We ran r2SCAN+U on PdNiMgO4 [#74] (calculated at 300 K) and found that its frequency below which heat is carried in 100 nm grains (50%) is 105 cm-1 and its frequency below which heat is carried in 100 nm grains (90%) is 251 cm-1.
When amorphous Si66Mg26La8 oxide is calculated with r2SCAN+rVV10 (remark: a learned potential made the glass), the Cahill-Pohl minimum thermal conductivity at 300 K is 1.1 W/(m K), the Cahill-Pohl minimum thermal conductivity at high temperature is 1.2 W/(m K), the longitudinal speed of sound is 5.68 km/s and the transverse speed of sound is 3.30 km/s.